Co3Ni4 [I4/mmm] / r2SCAN meta-GGA / rate of change of the top mode's frequency with pressure 2.8 cm-1/GPa / Gruneisen parameter of the highest phonon mode 2.11 / minimum Grüneisen coefficient of vibrational modes with wavenumbers of at least 50 cm-1 1.7 / modulus of volume elasticity 222 GPa
olivine Mn2GeS4 / r2SCAN meta-GGA / rate of change of the top mode's frequency with pressure 5.7 cm-1/GPa / Gruneisen parameter of the highest phonon mode 0.80 / minimum Grüneisen coefficient of vibrational modes with wavenumbers of at least 50 cm-1 0.1 / modulus of volume elasticity 59 GPa
CuAu-type CuInTe2 / r²SCAN+rVV10 / rate of change of the top mode's frequency with pressure 4.7 cm-1/GPa / Gruneisen parameter of the highest phonon mode 1.36 / minimum Grüneisen coefficient of vibrational modes with wavenumbers of at least 50 cm-1 1.36 / modulus of volume elasticity 52 GPa; vs experiment: CuInTe2 (chalcopyrite, I-42d): bulk modulus = 45.4 GPa
Ti5AlSb2 [I4/mcm] / r2SCAN meta-GGA / rate of change of the top mode's frequency with pressure 6.1 cm-1/GPa / Gruneisen parameter of the highest phonon mode 1.71 / minimum Grüneisen coefficient of vibrational modes with wavenumbers of at least 50 cm-1 1.0 / modulus of volume elasticity 124 GPa
Sc5Sb4S [I4/mmm] / r2SCAN meta-GGA / rate of change of the top mode's frequency with pressure 7.2 cm-1/GPa / Gruneisen parameter of the highest phonon mode 1.74 / minimum Grüneisen coefficient of vibrational modes with wavenumbers of at least 50 cm-1 0.1 / modulus of volume elasticity 73 GPa
Mg3Ti2Al18 [Fd-3m] / r2SCAN meta-GGA / rate of change of the top mode's frequency with pressure 7.5 cm-1/GPa / Gruneisen parameter of the highest phonon mode 1.45 / minimum Grüneisen coefficient of vibrational modes with wavenumbers of at least 50 cm-1 0.4 / modulus of volume elasticity 87 GPa
G-phase Zr6Co16Ge7 / r2SCAN meta-GGA / rate of change of the top mode's frequency with pressure 3.5 cm-1/GPa / Gruneisen parameter of the highest phonon mode 1.76 / minimum Grüneisen coefficient of vibrational modes with wavenumbers of at least 50 cm-1 1.3 / modulus of volume elasticity 174 GPa
C15 HfCo2 / r2SCAN meta-GGA / rate of change of the top mode's frequency with pressure 3.5 cm-1/GPa / Gruneisen parameter of the highest phonon mode 1.90 / minimum Grüneisen coefficient of vibrational modes with wavenumbers of at least 50 cm-1 1.0 / modulus of volume elasticity 184 GPa; vs experiment: bulk modulus = 167 GPa